| formula | symmetry | system | functional | remark | result |
|---|---|---|---|---|---|
| α-aluminium oxide | R-3c | $\mathrm{C_{Al}}$-$\mathrm{N_{O}}$ pair | DFT (r2SCAN) | C_Al–N_O(-4) has rearranged away from the named sites; C_Al–N_O(-4) may not be converged; C_Al–N_O(-6) can rearrange into a lower defect; C_Al–N_O(-6) has rearranged away from the named sites; some electrons of C_Al–N_O(-6) may be the host's own; C_Al–N_O(-6) may not be converged; the host may rearrange around C_Al–N_O(-6); the host may rearrange around C_Al–N_O(-4) | transition level above valence band (-4/-6) 7.19 eV |
| LaCuS2 | P21/c | Zr on La's site | r2SCAN with HSE06 band edges | further charges may be stable | transition level above valence band (+1/0) 1.66 eV; transition level below conduction band (+1/0) 0.53 eV |
| GaMg$_2$AgS$_4$ | I-42m | $\mathrm{F_{S}}$ defect | r2SCAN with HSE06 band edges | - | transition level above valence band (+1/-1) 2.10 eV; transition level below conduction band (+1/-1) 1.17 eV |
| cubic perovskite strontium metasilicate | - | $\mathrm{P_{Si}}$ defect | hybrid DFT (HSE06) | - | transition level above valence band (+1/-1) 3.63 eV; transition level below conduction band (+1/-1) 1.09 eV |
| Ga$_2$TeSe$_2$ | I4$_1$md | $\mathrm{N_{Se}}$ defect | r2SCAN+rVV10 with HSE06 band edges | further charges may be stable | transition level above valence band (0/-1) 0.69 eV; transition level below conduction band (0/-1) 1.83 eV |
| barium aluminum borate difluoride | P-62c | $\mathrm{V_{Ba}}$ defect | r2SCAN with HSE06 band edges | - | transition level above valence band (-1/-2) 2.28 eV; transition level below conduction band (-1/-2) 6.02 eV |
| Cu2O | Pn-3m | Cd on Cu's site | r2SCAN with HSE06 band edges | - | transition level above valence band (+1/0) 1.28 eV; transition level below conduction band (+1/0) 0.75 eV; transition level above valence band (0/-1) 1.77 eV; transition level below conduction band (0/-1) 0.26 eV |
| indium(III) phosphide | - | $\mathrm{S_{P}}$-$\mathrm{Si_{In}}$ pair | DFT (r2SCAN) | - | transition level above valence band (+2/+1) 1.04 eV |